Computed values

rocksalt scandium antimonide was studied in DFT (r2SCAN), where its magnetic moment equals 0.00 μB per formula unit.
TlZn₂RhSe₄ [No. 166] was studied in DFT (r2SCAN), where its total magnetic moment equals 0.00 μB per formula unit.
Within r2SCAN+U, Ba₄Mn₃O₁₀ [No. 64] is found to have a magnetic moment of 0.00 μB per formula unit.
Within DFT (r2SCAN), L21 Pd₂ZrIn is found to have a net moment of 0.00 μB/formula unit.
Within DFT (r2SCAN), Ba₃Pd₇B₂ [No. 166] is found to have a net moment per formula unit of 0.00 μB.
Rb₄SnO₄ [No. 142] was studied in DFT (r2SCAN), where its total magnetization equals 0.00 μB per formula unit.
TmScS₃ [No. 62] was studied in DFT (PBE) (remark: 4f moments left out), where its total spin moment equals 0.00 μB/formula unit.
Within DFT (r2SCAN), VPd₆Ga [No. 123] is found to have a net moment per formula unit of 0.00 μB.
LiMg6CrO8 [P4/mmm] was studied in DFT (r2SCAN) (remark: other calculations of this phase find no net moment), where its total magnetic moment equals 2.99 μB per formula unit.
Within TASK, LiRuBi₂O₆ [No. 146] (remark: not the ground state) is found to have a magnetic moment of 3.00 μB/formula unit.
Within rMS-RPBEl, Fe7Cr6 [R-3m] (remark: doubtful; another spin order may be lower) is found to have a net magnetic moment of 3.41 μB per formula unit.
FeTaSe₄ [No. 187] was studied in DFT (PBE) (remark: another spin order may be lower), where its total magnetization equals 1.58 μB per formula unit.
Within DFT (PBEsol), La₂Cu₂Cd [No. 127] is found to have a total magnetic moment of 0.00 μB per formula unit.
Ru5CoNi2 [I4/mmm] was studied in optB88-vdW (remark: another spin order may be lower), where its magnetic moment equals 1.67 μB per formula unit.
Within r2SCAN0, beryllium chloride [No. 224] is found to have a magnetic moment of 0.00 μB per formula unit.
Within DFT (r2SCAN), In₂P₃N₇ [No. 36] is found to have a total spin moment of 0.00 μB per formula unit.